We ran r²SCAN+rVV10 on stannite-type Cu2HgSiTe4 and found that its energy above hull is 0.0 meV/atom, its cohesive energy is 3.11 eV/atom, its density is 6.53 g/cm³ and its formation energy with spin-orbit coupling is -0.125 eV/atom. Experiment gives it a density of 6.5416 g/cm³ (tetragonal, calculated from X-ray cell).
We ran DFT-r2SCAN on O7 Tl4 V2(10-11) surface [P-3m1, #164] and found that its surface energy is 0.27 J/m².
We ran r²SCAN shifted to the HSE06 gap on F6 Li2 Re1 [P42/mnm, #136] and found that its onset of direct absorption at 1 per μm is 4.31 eV, its calculated onset above band gap is 0.28 eV, its onset of direct absorption at 10 per μm is 8.10 eV, its direct absorption at 589 nm is 0.00 per μm and its efficiency of an ideal solar cell 0.5 μm thick by direct absorption is 0.0 %.
We ran r²SCAN+rVV10 shifted to the HSE06 gap on Ag1 Ce1 Eu1 Te3 [Cmcm, #63] and found that its calculated onset above band gap is 0.18 eV, its onset of direct absorption at 10 per μm is 1.78 eV, its direct absorption at 589 nm is 4.6 per μm and its efficiency of an ideal solar cell 0.5 μm thick by direct absorption is 26.9 %.